Calculated properties

formula  symmetry  functional  result  experiment
Hf2HgB2Te  P-3m1  r2SCAN+rVV10  crystallographic density Dx 11.66 g/cm^3; decomposition energy (negative if stable) 163 meV per atom; E_coh 5.54 eV atom⁻¹; density of states at the Fermi level 0.34 per eV per atom  -
BeZrN2  P2_1/c  r2SCAN  crystallographic density Dx 5.31 g/cm^3; decomposition energy (negative if stable) 99 meV per atom; E_coh 6.23 eV atom⁻¹  -
Pd4Cu3Zn  Im-3m  PBEsol  crystallographic density Dx 10.78 g/cm^3; density of states at the Fermi level 0.24 per eV per atom  Pd4Cu3Zn (bortnikovite, tetragonal, P4/mmm): density 11.16 g/cm³ (calculated from X-ray cell, natural mineral)
Cs5Ru2O9  C2221  r2SCAN  crystallographic density Dx 4.20 g/cm^3; decomposition energy (negative if stable) 70 meV per atom; E_coh 3.98 eV atom⁻¹  -